Simulation summary

According to r2SCAN+rVV10, RbBr₂ in I4/mmm has a unit-cell volume of 457.1 Å³, a number of atoms in the cell of 12 and a volume per atom of 38.09 Å³.
According to LDA, Al2GaPO7 in Cm has a volume of the conventional unit cell of 225.3 Å³, a number of formula units Z of 2 and a volume per atom of 10.24 Å³.
At the r2SCAN+rVV10 level, CeSbS in P4/nmm shows a volume of the conventional unit cell (6 atoms) of 152.8 Å³.
At the PET-OMat-S (machine-learned potential) level, Cs2PbSnBr6 in P4/mmm shows a cell volume of 422.6 Å³ and a number of atoms in the cell of 10.